Simulation summary

Gd3Co6Ga2 (space group Im-3m)
functional: PBE+U
volume of the conventional unit cell (Z = 4): 715.0 Å³

PrInO3 (space group Pnma)
functional: DFT (r2SCAN)
unit cell volume: 277.0 Å³
number of atoms in the cell: 20

Lu4TiSn3O14 (space group R-3m)
functional: DFT (r2SCAN)
volume of the unit cell (hexagonal axes, Z = 3): 801.9 Å³

C16H8N2 (space group P-1)
functional: HSE06+D3
cell volume V (26 atoms): 274.1 Å³
volume per atom: 10.54 Å³

RhPdZnGe (space group P4mm)
functional: DFT (LDA)
unit cell volume (Z = 1): 54.32 Å³

Ru3HgC (space group R-3m)
functional: DFT-PBE
volume of the unit cell (hexagonal axes): 207.4 Å³
number of atoms in the cell: 15
volume per atom: 13.82 Å³

Ni3Cu2Ga (space group P2/m)
functional: DFT (r2SCAN)
unit cell volume: 67.01 Å³
number of atoms in the cell: 6

CdSb2 (space group Pa-3)
functional: DFT (r2SCAN)
cell volume: 351.1 Å³
number of formula units Z: 4

Pd5B2 (space group C2/c)
functional: DFT-PBEsol
volume of the conventional unit cell: 339.9 Å³
number of formula units Z: 4

Ga2BAsSb2 (space group Imm2)
functional: DFT-PBEsol
volume of the unit cell (12 atoms): 273.0 Å³
volume per atom: 22.75 Å³

BiInOS2 (space group P4/nmm)
functional: rev-vdW-DF2
cell volume: 200.1 Å³
number of atoms in the cell: 10

BiAsTeSe2 (space group R3m)
functional: vdW-DF3-opt2
unit cell volume (hexagonal axes, Z = 3): 412.2 Å³